Simulation summary

| Crystal | Symmetry | System | Method | Remark | Result |
|---|---|---|---|---|---|
| Cr₄GaNb | #216 | - | DFT (r2SCAN) | metallic, and in good metals electrons carry most of the heat | bulk modulus divided by modulus of rigidity 2.30; speed of longitudinal sound waves 6.70 km/s; transverse sound velocity 3.51 km/s; average sound speed v_avg 3.93 km/s; Debye temperature TD 496 K; minimum lattice thermal conductivity κ_min 1.4 W m-1 K-1 |
| Ba₆O₁₅Ti₄ | #6 | - | hybrid DFT (HSE06) | - | computed band-gap energy 2.8 eV |
| Zn2Ge2As3P | C2 | - | DFT (r2SCAN) | signs depend on the cell's orientation | SHG tensor component d16 -141 pm/V; SHG tensor component d23 123 pm/V; SHG tensor component d14 106 pm/V; SHG tensor component d22 -12.0 pm/V |
| amorphous Hf55Sc25Al20 oxynitride with 50% N | - | - | r2SCAN+rVV10 | a learned potential made the glass; this method failed its lab check; its conductivities tend to be low | kAF (T = 100 K) 0.369 W m-1 K-1; kAF (T = 150 K) 0.517 W m-1 K-1; kAF (T = 200 K) 0.634 W m-1 K-1; kAF (T = 250 K) 0.722 W m-1 K-1; kAF (T = 400 K) 0.868 W m-1 K-1; kAF (T = 500 K) 0.914 W m-1 K-1 |
| tetradymite (Bi₂STe₂) | #166 | sulfur self-interstitial, at the allowed chemical potentials that minimize its formation energy | r2SCAN+rVV10 with HSE06 band edges | further charges may be stable | formation energy with the Fermi level at midgap 1.56 eV |
| Ba₂Cu₂O₅ | #33 | - | r2SCAN+U | - | density 5.28 g/cm^3; ΔE vs. competing phases 40 meV atom⁻¹ |
| Ca₂CuP₃Pt₇ | #119 | - | DFT (r2SCAN) | - | unscreened Drude plasma energy 2.94 eV; lowest of the three principal unscreened plasma energies 1.58 eV; lowest bulk plasmon energy 15.89 eV; −ε′/ε″ (633 nm) 0.25; αs (opaque sample) 41 %; luminous transmittance T_lum for a 10 nm thin film 26 % |
| Ga₃LaMn | #119 | - | r2SCAN+SOC | - | magnetic anisotropy energy density -0.16 MJ/m³; magnetic anisotropy energy (MAE) -0.10 meV per magnetic atom; spin magnetisation 0.46 T |
| ScAl₃C₃ (0001)/CaPtF₆ (011̄2) | - | - | r2SCAN+rVV10 | - | work of separation (WoS) 2.93 J/m²; minimum atom–atom distance between film and substrate 1.98 angstrom |
| As₄La₂Pd₃Ti | #115 | - | DFT (r2SCAN) | - | (ρλ)_max (worst transport axis) 135 ×10⁻¹⁶ Ω m²; current spin polarisation P -18 % |
| SrAl3Si | I4mm | - | DFT (r2SCAN) | - | optical dielectric constant (real part, 633 nm) 8.5; ε2 at 633 nm 25 |
| BiO₆Pt₃ | #65 | - | DFT (r2SCAN) | - | DOS at EF with SOC 0.27 per eV per atom |